Computed values

r2SCAN+rVV10 gives Al2SiTe in I-42d a mean on site force constant (Al) of 133 N/m, a mean on site force constant (Si) of 182 N/m and a mean on site force constant (Te) of 114 N/m.
r²SCAN predicts that orthorhombic In2W3O12 has a mean on site force constant (In) of 271 N/m, a mean on site force constant (W) of 1104 N/m and a mean on site force constant (O) of 294 N/m.